## Cd3SeTe2 (P3m1)
PET-OMAD-S (machine-learned potential) results
volume of the unit cell: 192.9 Å³
number of atoms in the cell: 6

## Zn2HgCd3Te6 (Cm)
HSE results
conventional cell volume: 794.3 Å³
number of atoms in the cell: 24
volume per atom: 33.10 Å³

## BiSbSTe2 (Cm)
GGA-PBEsol results
cell volume: 600.2 Å³
number of atoms in the cell: 20

## YEuBrF4 (Pmma)
r²SCAN results
unit cell volume: 264.2 Å³
number of formula units Z: 2